First-principles data

When Mo12AlGe3 (Pmmm, No. 47) is calculated with r²SCAN, the resistivity × MFP, worst axis is 12.1 ×10⁻¹⁶ Ω m².
We ran HSE06 on LiTlMoF6 (C2, No. 5) and found that its magnitude of the largest Mo magnetic moment within atomic spheres is 1.09 Bohr magnetons.
We ran r²SCAN on Pd2Cu3Ag (P4/mmm, No. 123) and found that its Re(ε) at 633 nm is -9.9 and its ε″(633 nm) is 16.
When substitutional P on the S site (PS) in ordered Hg0.5Zn0.5C2N2S2 (P1, No. 1) (on 1 of 8 sublattice sites) is calculated with r²SCAN, the a-axis lattice constant is 4.688 Å, the cell parameter along the b axis is 8.240 Å, the lattice parameter c is 8.151 Å, the mean nearest-neighbor distance d_NN of the dopant site is 1.732 Å and the relative change in volume per atom is 1.787 %.
When the Sc0.6Zr0.4O1.7/GaN heterojunction is calculated with r²SCAN (remark: a learned potential made the glass), the ρ (insulator) is 4.376 g cm⁻³ and the electronic dielectric constant of the gate insulator is 4.329.
When CsTiSn2Cl8 (P-1, No. 2) is calculated with r2SCAN+U+rVV10, the effective electron mass along a direction 18° from [010] is 4.7 m_e, the m_e* (5° from [101]) is 18 m_e and the m_e* (24° from [11−1]) is 25 m_e.
When Ca4ZrN4 (P-1, No. 2) is calculated with HSE06, the theoretical direct band gap is 2.25 eV.
When orthorhombic BeSiN2 is calculated with r²SCAN, the ion-clamped dielectric constant (r²SCAN) is 4.27.
When a Ca monovacancy (VCa) in CaY2S4 (Pnma, No. 62) is calculated with r2SCAN with HSE06 band edges (remark: further charges may be stable), the number of singly occupied orbitals in the +2 charge state is 0.00, the number of singly occupied orbitals in the -1 charge state is 1 and the number of singly occupied orbitals in the -2 charge state is 0.00.
We ran PET-MAD-S 1.6 (machine-learned potential) on Ag2ZnSnS4 (Pc) (+1.5% biaxial strain in the (001) plane) and found that its lowest optical phonon frequency at Γ (imaginary shown as negative) is 29.70 1/cm.
When Sc3AgZn3Si2 (P-62m, No. 189) is calculated with HSE06 (remark: doubtful: it includes the strain energy of another functional's geometry), the ΔH_f is -0.60 eV/atom.
We ran HSE06 on ordered Ba0.25Sr0.25Ca0.5S2 (P2, No. 3) and found that its highest zone-center phonon frequency of the computed cell is 492.1 1/cm and its energy of mixing ΔE_mix (reference states: SrCaS4 and BaCaS4, both in space group P2/c) is 3.680 meV/atom.